{"formula": "F24 Mg1 Na8 Ni4 Sr3", "sg": "P1, No. 1", "xc": "r2SCAN", "specific energy as a positive electrode material in sodium cells [Wh/kg]": 913}